r2SCAN+rVV10 run on triclinic C16H18Cu3N2O18P4 [#2] finished: 2p orbital population per C atom (occupied states) = 2.7, VBM-referenced center of mass of the occupied C 2p partial DOS = -5.38 eV, 3p orbital population per P atom (occupied states) = 1.3, VBM-referenced center of mass of the occupied P 3p partial DOS = -5.91 eV, 2p orbital population per O atom (occupied states) = 4.9, VBM-referenced center of mass of the occupied O 2p partial DOS = -3.71 eV
r2SCAN with HSE06 band edges run on pyrochlore La2Zr2O7, Hf on the La site (remark: further charges may be stable) finished: (+1/-1) CTL above the VBM = 4.40 eV, (+1/-1) CTL below the CBM = 1.20 eV, (-1/-3) CTL above the VBM = 4.62 eV, (-1/-3) CTL below the CBM = 0.98 eV